Calculations on a neutral S-on-Se antisite (site 2 of 4) in Pb₈SSe₇ in Pmmm, #47 (32-atom cell, μi = μi(pure element)) with PET-OMAD-S (machine-learned potential) yield an E_f of -0.01 eV.